Formula & Symmetry & Functional & Isochoric heat capacity at 298 K from r2SCAN harmonic lattice dynamics [J/(mol K)] \\
\hline
Ag2CdSiTe4 & I-42m & r2SCAN+rVV10, harmonic, at constant volume & 191.2 \\
Sr2Pd2Cd & Immm & r2SCAN, harmonic, at constant volume & 122.5 \\